Calculated properties

Task: estimate the r2SCAN result for LaPtNbO6 (P-1).
Answer: cell volume (Z = 8) 916.6 Å³ and volume per atom 12.73 Å³

Q: What does PET-MAD-S 1.6 (machine-learned potential) give for Ti<sub>4</sub>C<sub>3</sub>As (C2/m)?
A: The cell volume (16 atoms) is 188.2 Å³.

Q: What does r2SCAN+U give for Sr2CuPtO6 (I4/m)?
A: The cell volume (20 atoms) is 246.8 Å³.

Task: estimate the PBEsol result for Mo<sub>2</sub>IrCo<sub>2</sub>Pt<sub>3</sub> (Pmm2).
Answer: cell volume 110.9 Å³ and number of formula units Z 1

Task: estimate the PET-MAD-S 1.6 (machine-learned potential) result for BaIn (Cmcm).
Answer: cell volume 581.6 Å³, number of atoms in the cell 16 and volume per atom 36.35 Å³

Task: estimate the r2SCAN result for Y<sub>2</sub>IrPtSi<sub>4</sub> (Amm2).
Answer: cell volume (Z = 2) 287.8 Å³ and volume per atom 17.99 Å³

Task: estimate the r2SCAN+SOC result for MgLaCu (P4/nmm).
Answer: cell volume (6 atoms) 142.9 Å³ and volume per atom 23.82 Å³

Task: estimate the HSE06 result for gamma''-NbNi<sub>3</sub> (I4/mmm).
Answer: cell volume (Z = 2) 95.48 Å³

Task: estimate the r2SCAN result for rock-salt SrS.
Answer: cell volume (8 atoms) 220.7 Å³

Task: estimate the r2SCAN+rVV10 result for BiCu<sub>3</sub>Se<sub>4</sub> (I-42m).
Answer: cell volume (16 atoms) 368.2 Å³

Q: What does SevenNet-l3i5 (machine-learned potential) give for Ba<sub>3</sub>ScAlBi<sub>4</sub> (Cm)?
A: The cell volume is 678.9 Å³ and the number of atoms in the cell is 18.

Task: estimate the r2SCAN result for Ag<sub>3</sub>Al (Pm-3m).
Answer: cell volume (4 atoms) 66.60 Å³ and volume per atom 16.65 Å³

Task: estimate the PET-OMat-S (machine-learned potential) result for Ni<sub>3</sub>Au<sub>2</sub>Ga (Cmmm).
Answer: cell volume 163.9 Å³, number of formula units Z 2 and volume per atom 13.66 Å³

Task: estimate the PBE result for NaBiSe<sub>2</sub> (Fd-3m).
Answer: cell volume 1759 Å³ and number of formula units Z 16

Q: What does optPBE-vdW give for Pt<sub>2</sub>CuAl (P4/mmm)?
A: The cell volume is 57.17 Å³ and the number of atoms in the cell is 4.

Q: What does vdW-DF3-opt1 give for BaZnGa (P6<sub>3</sub>/mmc)?
A: The cell volume is 164.7 Å³ and the number of formula units Z is 2.